compound; space group; case; method; surface electron affinity [eV]; experimental value
rock-salt SrO; Fm-3m; (100) surface, ending in SrO over SrO, from the bulk band edges; DFT (r2SCAN); 0.14; SrO (Fm-3m): surface electron affinity 1 eV
BiHfSbO6; P-31c; (0001) face, terminated by half a plane of Bi over 3 O, from the bulk band edges; DFT (r2SCAN); 2.72; -